Simulation summary

With r2SCAN+rVV10, we obtain for C₆H₁₁I₃N₂ (P1̄) an E_form of -0.15 eV atom⁻¹.

Calculations on Ni₃Zr₃Sb₄ (I4̄3d) with r2SCAN yield an electronic contribution to the dielectric constant of 30.3, an ionic contribution to the dielectric constant of 15.6, a refractive index of 5.51, a birefringence Δn of 0.000, a R (below Eg) of 0.480 and an electronic polarizability of 40.7 Å³ per formula unit.

Calculations on InAs with r2SCAN+rVV10 yield a B0 of 60 GPa. In the lab, it shows a bulk modulus of 59.1 GPa (300 K, average of literature values).

Calculations on Sn₂WZrS₈ (C2/m) with TM yield a calculated band gap of 0.00 eV.

With HSE06, we obtain for Al₂NiGeO₆ (R3) a maximum absolute site-projected moment within Ni spheres of 1.70 μB.

Calculations on perovskite CuSeO₃ (Pnma) (at a temperature of 300 K) with r2SCAN yield a lattice contribution to the thermal conductivity parallel to a of 4.8 W/m·K, a lattice thermal conductivity along the b axis of 6.6 W/m·K and a lattice thermal conductivity κl in the c direction of 4.3 W/m·K.

Calculations on Al₃RhSc₂ (P6₃/mmc) with r2SCAN yield an unscreened Drude plasma energy of 2.19 eV, a minimum unscreened plasma energy over polarizations of 1.64 eV, a first (lowest) plasmon energy of 16.62 eV, a plasmonic quality factor −ε1/ε2 at 633 nm of 0.11, a solar absorptance of an opaque sample of 43 % and a T_lum (film thickness 10 nm) of 27 %.

With r2SCAN+U, we obtain for Ti₃MgLa₄O₁₂ (P1̄) a minimum titanium–oxygen bond distance d_min of 1.96 angstrom, a minimum magnesium–oxygen bond distance d_min of 2.06 angstrom and a minimum lanthanum–oxygen bond distance d_min of 2.39 angstrom.

Calculations on Ag₃Rb₃P₂ (R3̄m) (at a temperature of 300 K) with r2SCAN+rVV10 yield a lattice contribution to the thermal conductivity parallel to a of 0.94 W/m·K, a lattice thermal conductivity along the b axis of 0.94 W/m·K and a lattice thermal conductivity κl in the c direction of 0.85 W/m·K.

Calculations on Mo₅Ta₃ (Immm) with r2SCAN yield a rigidity modulus of 110 GPa, a Young's modulus of 289 GPa, a Poisson ratio (ν) of 0.31, a density of 12.9 g/cm3, a bulk modulus of 249 GPa and a universal anisotropy of 0.32.

With r2SCAN, we obtain for rock-salt HfC (Fm3̄m) a density of 12.66 g/cm3, an energy relative to competing phases of -80 meV per atom, an energy of cohesion of 8.12 eV atom⁻¹ and an electronic density of states at the Fermi level N(EF) of 0.11 per eV per atom. Measurements on HfC (Fm-3m) find a density of 12.67 g/cm³ (NaCl type, X-ray density) and a cohesive energy of 1510 kJ/mol (B1).

Calculations on CrY₂Tl₃Se₆ (C2/m) with r2SCAN+rVV10 yield a Cr spin moment magnitude (with SOC) of 2.98 μB.